Calculated properties

Ir$_2$PmP$_2$ (P4/nmm, #129) was studied in r2SCAN, where its unit-cell volume equals 164.3 Å³, its number of formula units Z equals 2 and its volume per atom equals 16.43 Å³. TaSiC$_2$ (R3m, #160) was studied in r2SCAN, where its unit cell volume (hexagonal axes) equals 147.4 Å³, its number of formula units Z equals 3 and its volume per atom equals 12.28 Å³. Within r2SCAN+rVV10, BeLiN (Pnma, #62) is found to have a unit cell volume (Z = 4) of 82.32 Å³. Within r2SCAN, NbSrF$_6$ (Fm-3m, #225) is found to have a volume of the conventional unit cell of 678.5 Å³, a number of atoms in the cell of 32 and a volume per atom of 21.20 Å³. Within LDA, NbTaSb$_2$ (Imm2, #44) is found to have a volume of the conventional unit cell of 163.4 Å³ and a number of atoms in the cell of 8. Al5As3PSb (Cm) was studied in PBEsol, where its volume of the conventional unit cell equals 470.7 Å³ and its number of atoms in the cell equals 20. Within PET-OMat-S (machine-learned potential), Al$_2$Ga$_2$InN$_5$ (R3m, #160) is found to have a unit-cell volume (hexagonal axes, 30 atoms) of 363.5 Å³. YGa3Al2N6 (P2) was studied in MACE-MPA-0 (machine-learned potential), where its unit cell volume (Z = 1) equals 147.3 Å³. Within r2SCAN, Mn3Ni (P-4m2) is found to have a unit cell volume of 52.16 Å³, a number of atoms in the cell of 4 and a volume per atom of 13.04 Å³. Within PBE, CsAu (Cmcm) is found to have a unit cell volume (Z = 4) of 337.0 Å³. ScCaSeS (R3m, #160) was studied in LDA, where its volume of the unit cell (hexagonal axes) equals 239.0 Å³, its number of formula units Z equals 3 and its volume per atom equals 19.92 Å³. Within PET-OMat-S (machine-learned potential), FeVTa$_6$ (Fmmm, #69) is found to have a volume of the conventional unit cell (Z = 4) of 533.6 Å³. Ti$_4$SrBa$_5$O$_{14}$ (Amm2, #38) was studied in PBEsol, where its volume of the unit cell equals 664.7 Å³, its number of formula units Z equals 2 and its volume per atom equals 13.85 Å³. Fe$_2$BaP$_2$O$_8$ (P-1, #2) was studied in SevenNet-l3i5 (machine-learned potential) (remark: doubtful), where its volume of the unit cell equals 168.5 Å³ and its number of atoms in the cell equals 13. Ni$_6$PSn$_2$ (P-62m, #189) was studied in PBEsol, where its unit cell volume (Z = 1) equals 116.2 Å³. Au2CdGeTe4 (I-4) was studied in GAM, where its volume of the unit cell equals 554.3 Å³ and its number of formula units Z equals 2.